Calculated properties

Crystal & Functional & Total energy change from the initial state [eV] \\
\hline
Si: the Si(001) surface with 3 N and 2 O added, structure 121ef4 & PBEsol & -0.13 \\